Simulation summary

crystal; space group; method; remark; result
MoCrO5S; Pm, monoclinic; r2SCAN+rVV10; -; cell volume (Z = 1) 133.5 Å³
cubic perovskite CsSrF3; -; PBE; -; "volume of the conventional unit cell 112.3 Å³; number of formula units Z 1"
TiNiSi; C2/m, monoclinic; HSE06; -; unit cell volume (12 atoms) 156.6 Å³
K8BaMg16Ga6F48; Fm-3m; r²SCAN; -; volume of the conventional unit cell (Z = 4) 4032 Å³
Ca4Au2SbP; P2/m, monoclinic; HISS; -; unit cell volume (8 atoms) 197.8 Å³
hcp Hf; P6_3/mmc, hexagonal; PBE; -; unit cell volume (2 atoms) 45.20 Å³
CoPd2Al3; P4/mmm, tetragonal; r2SCAN+rVV10; -; unit-cell volume (6 atoms) 79.21 Å³
HfZr3Co4Fe4In4; P-43m, cubic; MACE-MPA-0 (machine-learned potential); -; "conventional cell volume 252.8 Å³; number of atoms in the cell 16"
CuInGeSe4; I-4; r²SCAN; -; "unit cell volume 349.4 Å³; number of formula units Z 2"
Na2Li2ZrS2O2; C2/m, monoclinic; MACE-MPA-0 (machine-learned potential); -; "unit cell volume 276.6 Å³; number of atoms in the cell 18"
TlCu2Te2; I4/mmm; r²SCAN; -; "unit cell volume 250.1 Å³; number of atoms in the cell 10"
NbFeGe; P-62m, hexagonal; r²SCAN; -; "volume of the unit cell 131.8 Å³; number of atoms in the cell 9"
HgZnS2; R3m, rhombohedral; Stillinger-Weber (force field); -; unit-cell volume (hexagonal axes, 12 atoms) 267.8 Å³
Tl2Ti4O9; C2/m, monoclinic; r2SCAN+rVV10; -; unit-cell volume (60 atoms) 820.2 Å³
ilmenite NaNbO3; -; vdW-DF2; -; "volume of the conventional unit cell (hexagonal axes) 405.5 Å³; number of atoms in the cell 30"
Ca2TmSbO6; R-3, rhombohedral; HSE06; -; unit cell volume (hexagonal axes, 30 atoms) 391.8 Å³
Li3Fe4CrO8; C2/m, monoclinic; r2SCAN+U; -; cell volume (Z = 2) 299.8 Å³
gamma-Ge3N4; Fd-3m; PBE; -; cell volume (Z = 8) 576.0 Å³
Ba3MoS6; Cm, monoclinic; r²SCAN; -; unit cell volume (Z = 16) 4483 Å³
CdSiN2; Pmc2_1, orthorhombic; r²SCAN; -; unit cell volume (8 atoms) 94.80 Å³
BaCu4P2; P2/m, monoclinic; PET-OMat-S (machine-learned potential); -; "unit cell volume (7 atoms) 122.9 Å³; volume per atom 17.56 Å³"
MgHF; Ima2; PET-MAD-S 1.6 (machine-learned potential); -; "unit cell volume 253.2 Å³; number of atoms in the cell 24; volume per atom 10.55 Å³"
LaMgVO5; P2_1/c, monoclinic; r2SCAN+U; -; "unit cell volume 454.1 Å³; number of formula units Z 4"
AgNa2Cl3; P-3m1, trigonal; LDA; -; "volume of the unit cell 119.9 Å³; number of formula units Z 1"
β-PbO; -; rev-vdW-DF2; -; "volume of the conventional unit cell (8 atoms) 157.2 Å³; volume per atom 19.65 Å³"
Pd2AuSn; P4/mmm; optB88-vdW; -; cell volume (4 atoms) 69.23 Å³
MgTi2O2(AsO4)2; P2_1/c, monoclinic; r²SCAN; -; "conventional cell volume 375.6 Å³; number of formula units Z 2"
Sr4ZnFeN4; C2/m, monoclinic; r²SCAN; -; "cell volume V (Z = 8) 1614 Å³; volume per atom 20.18 Å³"
SrAu2O4; I41/a; r²SCAN; -; "unit cell volume 393.1 Å³; number of formula units Z 4"
Ac2MgIrO6; P2_1/c, monoclinic; r²SCAN; -; cell volume V (Z = 2) 257.8 Å³
UN; Fm-3m; rVV10; -; volume of the unit cell (8 atoms) 119.5 Å³
B5N3P2; Cm, monoclinic; GFN1-xTB (tight binding); doubtful; "cell volume V 203.1 Å³; number of atoms in the cell 20"